At the AM05 level, Tl2GeClBr3 [Immm] shows a conventional cell volume of 461.5 Å³ and a number of atoms in the cell of 14.
At the r2SCAN meta-GGA level, NbGeW2Si2 [Amm2] shows a conventional cell volume (Z = 2) of 180.3 Å³.